DFT results

Crystal, Symmetry, Method, Result
HgGeS, Pmmn, HSE06 + SOC, undoped c-axis Seebeck coefficient at room temperature -1 uV/K; undoped c-axis Seebeck coefficient at 600 K -5 uV/K; undoped c-axis Seebeck coefficient at 900 K -18 uV/K
Ta2NiRuSn2, I-42d, HSE06 + SOC, Seebeck coefficient S of the undoped material at 600 K -136 uV/K; Seebeck coefficient S of the undoped material at 900 K -154 uV/K